First-principles data

r2SCAN predicts that MnPtP (space group Pnma, no. 62) has a conventional cell volume (12 atoms) of 176.9 Å³.